NaLiGeTeO6 (space group R3)
functional: HSE06
density ρ: 4.584 g/cm³
nearest-neighbor distance averaged over all atoms: 1.939 Å
lattice parameter along the a axis: 5.058 Å
c: 16.00 Å
mean bond length between the Ge site and its 6 nearest neighbours: 1.906 Å

YZr$_2$Ru (space group No. 71)
functional: r²SCAN
average Y Bader charge: 1.41 e
average Zr Bader charge: 0.45 e
average Ru Bader charge: -2.32 e

TiSe (space group P63/mmc), -1% uniaxial strain along [0001]
functional: PBEsol
average transverse strain: 0.370 %

L12 Fe$_3$Ge, arsenic dissolved at low concentration
functional: r²SCAN
remark: it replaces Ge
enthalpy of solution at saturation: 0.09 eV
volume difference relative to the pure host: 1.9 Å³ per solute atom